Simulation summary

compound, symmetry, system, theory, median free path (heat carriers) [nm], median speed (heat carriers) [km/s], median lifetime (heat carriers) [ps]
monoclinic Sb₂Se₃, #14, T = 300 K, r²SCAN+rVV10, 20, 1.4, 14
Ta2Te3, C2/m, at 600 K, r²SCAN+rVV10, 32, 2.0, 15
Ga2TeSe2, I41md, at 300 K, r²SCAN+rVV10, 110, 1.7, 61
TaBO4, I41/amd, at 600 K, r²SCAN, 65, 4.1, 16
tetragonal CuIn₂PSe₂, #119, T = 300 K, r²SCAN+rVV10, 300, 2.2, 140
orthorhombic La₃ScS₆, #58, T = 300 K, r²SCAN, 21, 2.4, 8.3
phenacite (Be₂SiO₄), -, T = 600 K, r²SCAN, 54, 5.5, 10
monoclinic PtTe₂F, #12, T = 600 K, r²SCAN+rVV10, 12, 2.0, 5.5
orthorhombic Sr₂GaSbSe₅, #36, T = 600 K, r²SCAN+rVV10, 5.5, 1.7, 2.9
rock-salt CaPo, -, T = 300 K, r²SCAN+rVV10, 53, 1.6, 32
tetragonal Ba₃SrF₈, #139, T = 300 K, r²SCAN, 57, 2.3, 16
orthorhombic Mg₂SnO₄, #55, T = 300 K, r²SCAN, 25, 4.1, 6.2
tetragonal HfGeO₄, #141, T = 300 K, r²SCAN, 50, 3.2, 14
monoclinic Ba₂GeAs₂, #14, T = 300 K, r²SCAN+rVV10, 30, 2.0, 13
orthorhombic Lu₂ZrO₅, #63, T = 600 K, r²SCAN, 36, 2.8, 11
orthorhombic BaAuSF, #67, T = 300 K, r²SCAN, 23, 1.5, 16
PdP2, C2/c, at 600 K, r²SCAN, 87, 3.1, 27
monoclinic Mg₃Hf₂ZrN₆, #12, T = 300 K, r²SCAN, 80, 4.1, 18
CuGaTeSe, I212121, at 600 K, r²SCAN+rVV10, 74, 2.2, 34
Sr2BiInO6, P21/c, at 600 K, r²SCAN, 15, 2.8, 4.8
LuTiO3Cl, C2/m, at 600 K, r²SCAN, 8.4, 2.6, 3.3
Hf(AsO4)F, C2/m, at 300 K, r²SCAN, 27, 3.0, 8.1
Sr3AsP, P21/c, at 600 K, r²SCAN+rVV10, 12, 2.0, 5.7
CaAlAsO, P63mc, at 300 K, r²SCAN, 34, 3.0, 11